rigid-ion Morse (force field) predicts that SrAl2O4 in Fd-3m has a cell volume V of 657.3 Å³ and a number of atoms in the cell of 56.